DFT results

formula	symmetry	method	peak magnitude of ΔSM per unit volume for μ₀ΔH = 5 T [mJ/(cm³ K)]	peak magnitude of ΔSM for μ₀ΔH = 5 T [J/(kg K)]
SnV3O8	P1, triclinic	classical Monte Carlo in a field (on HSE06's couplings and r²SCAN+U's moments)	33	6.2